First-principles data

crystal	symmetry	method	mean plasma frequency [eV]
tetragonal ZrCu₄Si₃	P4/mmm	r²SCAN, from the Fermi surface	5.16